First-principles data

La₂RhPd₃Ga₄ in P4̄m2, #115; r2SCAN; L* 80; colour parameter a* -2; CIELAB b* 10; C* (CIELAB color) 10
W₂Fe₂₁B₆ in Fm3̄m, #225; r2SCAN; net magnetization 1.60 μB per atom
VSnPtSe₆ in Cm, #8; r2SCAN+D3(BJ); lowest zone-centre optic mode frequency (negative when imaginary) 56.59 cm⁻¹
sodium cuprate(III) in C2/m, #12; r2SCAN; linear pressure coefficient of E_g -5.7 meV/GPa; calculated band gap volume deformation potential 0.32 eV; calculated volume deformation potential of the minimum direct band gap -0.24 eV; incompressibility K 55.2 GPa
RbSrNbS₄ in P2₁/m, #11; HSE06; calculated energy gap 3.06 eV
Cd₃Be₂STe₄ in Cm, #8, [010]–[100] shear strain: +4.5%; LDA; reciprocal of the direction-averaged inverse hole effective mass 0.252 mₑ
barium hydride iodide in P4/nmm, #129, absolute temperature 300 K; r2SCAN+rVV10; frequency below which phonons contribute 50% of κ_L 49 cm⁻¹; frequency below which phonons contribute 90% of κ_L 84 cm⁻¹
zinc silicofluoride in P3̄1c, #163; r2SCAN; mean Bader charge on zinc atoms 1.59 e; mean Bader charge on silicon atoms 3.42 e; mean Bader charge on fluorine atoms -0.84 e